scandium manganese iridium germanide Sc3Mn2IrGe3 in Amm2; N12; density of states within about 0.4 eV of the Fermi level 0.715 states/eV per atom; spin polarisation near the Fermi level -34.66 %; largest spin moment on one atom 1.820 μB
Ta3W2 intermetallic in I4/mmm, Mo dopant on a W site, 1/10 substitution; LDA; density of states within about 0.4 eV of the Fermi level 0.907 states/eV per atom
Nb3AlC2N2 in P3m1, neutral C vacancy defect (site 1 of 2), cell size N_atoms = 32; rMS-RPBEl; density of states within about 0.4 eV of the Fermi level 0.438 states/eV per atom
lanthanum palladium germanide La2PdGe2 in C2/m, Pt dopant on a Pd site, 1/6 substitution; r2SCAN; density of states within about 0.4 eV of the Fermi level 0.536 states/eV per atom
scandium osmium germanide Sc4Os7Ge6 in Im-3m; BEEF-vdW; density of states within about 0.4 eV of the Fermi level 0.733 states/eV per atom
TiAl3-type Pd3In in I4/mmm, Zr substituting for In, 1 in 8; optB86b-vdW; density of states within about 0.4 eV of the Fermi level 0.493 states/eV per atom
tungsten vanadium oxide WVO4 in I41md; AM05+U; density of states within about 0.4 eV of the Fermi level 0.336 states/eV per atom
tungsten oxide W2O3 in R-3c; HSE06; density of states within about 0.4 eV of the Fermi level 0.070 states/eV per atom
ordered LaAg2In0.5Ga1.5 in P-4m2, Sn dopant on an In site, 1/4 substitution; HISS; density of states within about 0.4 eV of the Fermi level 0.457 states/eV per atom
Fe7Pt9 in I4/mmm; HSE06 (remark: not the ground state); density of states within about 0.4 eV of the Fermi level 0.283 states/eV per atom; spin polarisation near the Fermi level 6.92 %; largest spin moment on one atom 3.620 μB
PtNi6AgAl8 intermetallic in Cmmm, neutral Ni vacancy defect (site 3 of 3), cell size N_atoms = 32; HSE06; density of states within about 0.4 eV of the Fermi level 0.275 states/eV per atom
Ta2Mn2FeAl in Cmcm; HISS; density of states within about 0.4 eV of the Fermi level 0.443 states/eV per atom; spin polarisation near the Fermi level 15.64 %; largest spin moment on one atom 3.345 μB